Calculated properties

AlZnPt₂Ba [I4̄m2]
functional: DFT-r2SCAN
closest Pt–Al contact distance: 2.56 Å
closest Pt–Zn contact distance: 2.56 Å
closest Ba–Pt contact distance: 3.37 Å

C₇H₈Br₂ [P1̄]
functional: r2SCAN+rVV10
closest C–H contact distance: 1.08 Å
dNN(C–C): 1.39 Å
dNN(Br–Br): 2.36 Å

BiInBa [Pnma]
functional: r2SCAN+rVV10
closest In–Bi contact distance: 3.09 Å
closest Ba–In contact distance: 3.37 Å

LaScGe2O7 [C2]
functional: DFT-r2SCAN
closest Ge–O contact distance: 1.73 Å
closest Sc–O contact distance: 2.07 Å
closest La–O contact distance: 2.35 Å

GaPdSr₂ [R3m]
functional: r2SCAN+rVV10
closest Pd–Ga contact distance: 2.55 Å
closest Sr–Pd contact distance: 3.25 Å
closest Sr–Ga contact distance: 3.26 Å

Ag₂LaBa [P2₁/m]
functional: DFT-r2SCAN
dNN(Ag–Ag): 2.92 Å
closest La–Ag contact distance: 3.21 Å
closest Ba–Ag contact distance: 3.29 Å

PdCo₃Sc₄ [P4/mmm]
functional: DFT-r2SCAN
closest Sc–Co contact distance: 2.73 Å
closest Sc–Pd contact distance: 2.79 Å

BiSnPt₂Ba [P2₁/m]
functional: r2SCAN+rVV10
closest Pt–Sn contact distance: 2.69 Å
closest Pt–Bi contact distance: 2.76 Å
closest Ba–Pt contact distance: 3.24 Å